r2SCAN predicts that tetragonal Ca<sub>2</sub>NiPd<sub>3</sub>Ga<sub>4</sub> [P-4m2] has a total magnetic moment per atom of 0.0 μB/atom. r2SCAN gives monoclinic Na<sub>3</sub>Ag<sub>2</sub>SbO<sub>6</sub> [C2/m] a total magnetic moment per atom of 0.0 μB/atom. r2SCAN predicts that orthorhombic Na<sub>2</sub>NiSe<sub>2</sub> [Cmc2<sub>1</sub>] has a total magnetic moment per atom of 0.0 μB/atom. optB88-vdW+SOC predicts that Ni4Ag [I4/m] has a total magnetic moment per atom of 0.4 μB/atom. r²SCAN+rVV10 predicts that K3AuSe2 [R-3c] has a total magnetic moment per atom of 0.0 μB/atom. HSE06 predicts that tetragonal Hf<sub>5</sub>Mn<sub>4</sub>Cu [P4/mmm] (+1.2% uniaxial strain along [110]) has a total magnetic moment per atom of 0.5 μB/atom.